DFT results

DFT-r2SCAN run on Ta4Zr5C5N4 (space group No. 139) finished: magnetic moment = 0.00 μB/formula unit
r²SCAN+rVV10 run on CrNb2Ba3O9 (space group No. 164) finished: M_tot per f.u. = 2.00 μ_B
r²SCAN+rVV10 run on AlCdBr4 (space group No. 147) finished: net magnetic moment = 0.00 μB/formula unit
DFT (LDA) run on SnPdNb6 (space group No. 200) finished: magnetic moment = 0.00 μB/formula unit